Computed values

r²SCAN run on TiNiSi-type MnCoSi finished: calculated density = 6.55 g/cm^3, energy relative to competing phases = -11 meV atom⁻¹, energy of cohesion = 4.67 eV per atom, DOS at EF = 0.21 per eV per atom
r²SCAN run on RbNdZnSe3 [Cmcm] finished: calculated density = 4.84 g/cm^3, energy relative to competing phases = 8 meV atom⁻¹
r2SCAN+rVV10 run on ordered InTe0.5Se0.5 [R3m] finished: calculated density = 5.56 g/cm^3, energy relative to competing phases = 19 meV atom⁻¹, energy of cohesion = 3.15 eV per atom
r2SCAN+rVV10 run on rhombohedral GeSe [R3m] finished: calculated density = 5.48 g/cm^3, energy relative to competing phases = 54 meV atom⁻¹, energy of cohesion = 3.56 eV per atom; vs observed: GeSe (Pnma): density 5.6 g/cm³, cohesive energy 642 kJ/mol (heats of formation)
r²SCAN run on Ni4Be8Si [I4/m] finished: calculated density = 4.89 g/cm^3, energy relative to competing phases = 11 meV atom⁻¹, energy of cohesion = 4.47 eV per atom, DOS at EF = 0.21 per eV per atom
r2SCAN+rVV10 run on Sm2Hg2W3O12(SO4) [P1] finished: calculated density = 7.05 g/cm^3, energy relative to competing phases = 48 meV atom⁻¹
r²SCAN run on BaY2SnSe6 [C2/m] finished: calculated density = 5.62 g/cm^3, energy relative to competing phases = 35 meV atom⁻¹, energy of cohesion = 4.58 eV per atom
r²SCAN run on Zr4CoIr [I422] finished: calculated density = 8.73 g/cm^3